{"formula": "Sc6Pd5Ge", "sg": "P2/m, no. 10", "xc": "r2SCAN meta-GGA", "L* value": 68, "a*": 11, "b* coordinate in CIELAB colour space": 17, "C*ab": 20}